Computed values

Task: estimate the r2SCAN result for Pd4CuSn (space group C2/m).
Answer: calculated E_gap 0.00 eV

Task: estimate the r2SCAN+U result for FeHfF6 (space group P-1).
Answer: hull distance 15 meV atom⁻¹, density 4.75 g cm⁻³ and DFT+SOC formation energy -3.493 eV atom⁻¹

Task: estimate the rMS-RPBEl result for ordered TiMoS0.5Se3.5 (space group P3m1) (remark: doubtful: it includes the strain energy of another functional's geometry).
Answer: ΔHf -0.76 eV atom⁻¹

Measurements on unstrained Ga2O3 (α (corundum), R-3c) find a smallest direct gap of 5.3 eV.
Task: estimate the SCAN result for alpha-Ga2O3 (space group R-3c) (+2.25% shear strain between [11-20] and [1-100]).
Answer: calculated smallest direct gap 3.530 eV

Task: estimate the r2SCAN result for LuAuIn (space group P-62m).
Answer: per-atom electron population of the occupied Lu(5d) states 2.2, mean energy of the filled lutetium 5d states measured from the Fermi level -2.84 eV, per-atom electron population of the occupied Lu(4f) states 14, mean energy of the filled lutetium 4f states measured from the Fermi level -5.53 eV, per-atom electron population of the occupied Au(5d) states 9.5 and mean energy of the filled gold 5d states measured from the Fermi level -5.42 eV

Q: What does r2SCAN+rVV10 give for ReTcSe2S2(001) surface (space group P-1)?
A: The γ_surf is 0.18 J m⁻².

Q: What does r2SCAN+rVV10 give for PmOI (space group P4/nmm)?
A: The abs(CQ) for I is 91.5 MHz and the highest ν_NQR(I) is 27.4 MHz.

Q: What does PBEsol+DMFT at 600 K with a fixed double counting give for Ti6CO2 (space group P-31m)?
A: The spectral weight on magnetic ions normalised to the total at the poorer edge of the DMFT energy gap, assigned 0 if there is no gap or a broad band sets it is 0.00 %.

Task: estimate the r2SCAN with HSE06 band edges result for Y on Ca's site in CaLaGa3S7 (space group P21) (in the growth that favours it most).
Answer: defect formation energy E^f for a mid-gap Fermi level 0.07 eV

Task: estimate the r2SCAN result for Y2MnCoSi2C(100) surface (space group Cm) (Y-terminated, with C, Y and Si beneath).
Answer: E_vac − EF 2.78 eV

Task: estimate the r2SCAN result for YV2Al20(111) surface (space group Fd-3m) (terminated by 3 Al, with VAl3 beneath).
Answer: E_vac − EF 4.35 eV

Task: estimate the r2SCAN+rVV10 result for LiPb2InI6 (space group R3).
Answer: electric field gradient (EFG) Vzz at lithium nuclei 0.00 ×10²¹ V/m², electric field gradient (EFG) Vzz at indium nuclei 0.42 ×10²¹ V/m², asymmetry parameter of the electric field gradient at In 0.00, abs(CQ) for In 7.79 MHz and highest ν_NQR(In) 1.30 MHz

Task: estimate the r2SCAN+U+rVV10 result for MnH2I5 (space group P1).
Answer: hull distance 111 meV atom⁻¹, density 4.64 g cm⁻³ and DFT+SOC formation energy -0.201 eV atom⁻¹

Q: What does r2SCAN give for La2PdGa8 (space group P4/mmm)?
A: The cell volume per atom is 20.6 Å³/atom.

Task: estimate the PBEsol result for GaCoF6 (space group R-3) (+1.5% uniaxial strain along [0001]).
Answer: cell volume per atom 11.8 Å³/atom

In experiments on CeSF (P4/nmm), the density is 5.62 g/cm³ (tetragonal PbFCl type, 298 K, directly measured, not X-ray).
Q: What does r2SCAN give for CeSF (space group P4/nmm)?
A: The hull distance is 0.0 meV atom⁻¹, the atomization energy per atom is 5.96 eV atom⁻¹ and the density is 5.72 g cm⁻³.

Task: estimate the r2SCAN+rVV10 shifted to the HSE06 gap result for SrAsSe2F (space group P4/nmm).
Answer: RI (long-wavelength limit) 6.48, ε_inf 42.0, long-wavelength Δn 4.788, double refraction for 589 nm light 1.625, direct absorption onset at α = 1 μm⁻¹ 0.51 eV and calculated optical absorption onset relative to Eg 0.00 eV

Q: What does r2SCAN give for NiCu (space group Pmmn)?
A: The density is 9.29 g cm⁻³.

Q: What does r2SCAN give for Ca2EuIrO6 (space group R-3)?
A: The ΔHf is -2.40 eV atom⁻¹.

Task: estimate the r2SCAN result for Y3Ni2Ge3 (space group Cmcm).
Answer: real dielectric function ε1(633 nm) 4.1 and ε2 at 633 nm 15

Q: What does r2SCAN give for ScZrPTe (space group R3m)?
A: The interband contribution to ε2 at 3 eV is 12 and the interband contribution to ε2 at 5 eV is 7.8.

Q: What does HSE06+D3 give for BiScTe3 (space group R3m)?
A: The magnetic moment per atom is 0.00 μB per atom.

Q: What does r2SCAN with HSE06 band edges give for hydrogen at an interstitial site in Rb2Cu2TiS4 (space group P4_2/mcm) (remark: further charges may be stable)?
A: The zero-phonon line (ZPL) for hole capture at q = -1 is 1.72 eV, the Franck–Condon shift for hole capture at charge -1 is 0.49 eV, the average phonon energy for hole capture in charge state -1 is 50 meV, the lower-bound estimate of the Huang–Rhys parameter S for hole trapping in charge state -1 is 9.9, the classical barrier ΔEb for non-radiative hole capture in the -1 charge state is 0.77 eV and the free-to-bound emission peak (radiative hole capture, initial q = -1) is 1.23 eV.

Task: estimate the HSE06 + SOC result for holes in HgZn3S4 (space group Pmn21).
Answer: Seebeck coefficient S at T = 300 K and doping concentration 1e+18 cm⁻³ 506 uV/K, Seebeck coefficient S at T = 300 K and doping concentration 1e+19 cm⁻³ 314 uV/K, Seebeck coefficient S at T = 300 K and doping concentration 1e+20 cm⁻³ 156 uV/K and Seebeck coefficient S at T = 300 K and doping concentration 1e+21 cm⁻³ 63 uV/K

Q: What does r2SCAN give for LaGa2 (space group Fd-3m)?
A: The density of electronic states g(E) within roughly 0.2 eV on either side of the Fermi level is 0.516 states/eV per atom, the orientationally averaged unscreened plasma frequency is 3.943 eV and the bulk resistivity × MFP, directional mean is 15.77 10⁻¹⁶ Ω m².

Q: What does r2SCAN give for AgAu3Sn2 (space group Cmcm)?
A: The electronic density of states N(EF) with SO coupling is 0.33 per eV per atom.

Q: What does r2SCAN+rVV10 give for RbCuZnSe2 (space group Cmme)?
A: The m*_DOS (electrons) is 0.30 m0, the conduction-band effective DOS at 300 K is 4.2e+18 per cm³, the energy separation to the next conduction band is 0.21 eV, the effective mass (holes) is 1.5 m0, the effective hole mass for density of states calculations is 2.8 m0 and the effective density of states in the valence band at 300 K is 1.2e+20 per cm³.

Task: estimate the r2SCAN result for WMo2Fe (space group Cmmm) (remark: metallic, and in good metals electrons carry most of the heat).
Answer: Pugh's ductility index (B/G) 2.09, vl 5.78 km s⁻¹, shear sound velocity 3.12 km s⁻¹, average sound velocity 3.48 km s⁻¹, TD 422 K and minimum phonon thermal conductivity 1.1 W m⁻¹ K⁻¹

Q: What does r2SCAN give for ScZrV2Sb2 (space group I4mm)?
A: The electric field gradient (EFG) Vzz at scandium nuclei is -1.86 ×10²¹ V/m², the asymmetry parameter of the electric field gradient at Sc is 0.00, the abs(CQ) for Sc is 9.90 MHz, the highest ν_NQR(Sc) is 2.12 MHz, the electric field gradient (EFG) Vzz at zirconium nuclei is -4.99 ×10²¹ V/m² and the asymmetry parameter of the electric field gradient at Zr is 0.00.

Q: What does r2SCANh give for La16CuIr7O48 (space group P-1) (remark: the magnetic order is undecided)?
A: The magnetic moment per atom is 0.08 μB per atom.

Q: What does PBEsol give for HfTa2N(111) surface (space group P4/nmm)?
A: The γ_surf is 2.49 J m⁻².

Task: estimate the r2SCAN+rVV10 result for HgAlBr4 (space group P-1).
Answer: dNN(Al–Br) 2.29 angstrom and dNN(Hg–Hg) 2.58 angstrom